{"compound": "C6H16Cl2GeN8", "space_group": "C2/c", "method": "r²SCAN+rVV10", "mean Bader charge (Ge) [e]": 2.06, "mean Bader charge (C) [e]": 0.27, "mean Bader charge (N) [e]": -0.44, "mean Bader charge (H) [e]": 0.07, "mean Bader charge (Cl) [e]": -0.61}
{"compound": "Sc2BiSbO8", "space_group": "Immm", "method": "r²SCAN", "hole mass (harmonic mean over directions) [m_e]": 1.639, "shear modulus (Hill average) [GPa]": 87.79, "Young's modulus (Hill average) [GPa]": 226.4, "energy of mixing from ScBiO4 and ScSbO4 in the Cmmm structure [meV/atom]": 1.768, "Poisson's ratio (Hill average)": 0.289, "longitudinal speed of sound in a polycrystal [km/s]": 6.940}